Simulation summary

formula; symmetry; method; Frohlich mass (hole) [m_e]; Frohlich mass (electron) [m_e]
DyAlO3; Pnma; r2SCAN meta-GGA; 2.2; 1.8
beta-N₂SZr₂; -; r2SCAN meta-GGA; 0.50; 0.45
InAlN2; Pmc21; r2SCAN meta-GGA; 1.5; 0.21
Rb4AuICl2; P2/m; r2SCAN meta-GGA; 3.0; 0.74